First-principles data

According to Boltzmann equation in r²SCAN, Cs<sub>4</sub>SnO<sub>4</sub> (P2<sub>1</sub>/c) (temperature: 300) has a mean width of the phonons, as a share of their frequency, at 300 K by the Boltzmann equation in r2SCAN of 8.70 %.
At the Boltzmann equation in r²SCAN level, GdAuTe<sub>2</sub> (P-42<sub>1</sub>m) shows a mean width of the phonons, as a share of their frequency, at 300 K by the Boltzmann equation in r2SCAN of 35.53 %.
According to Boltzmann equation in r²SCAN, Be<sub>2</sub>NiO<sub>3</sub> (P4<sub>2</sub>/mmc) (temperature: 300) has a mean width of the phonons, as a share of their frequency, at 300 K by the Boltzmann equation in r2SCAN of 0.22 % and a share of the lattice thermal conductivity that is tunnelling between modes at 300 K by the Boltzmann equation in r2SCAN of 0.26 %.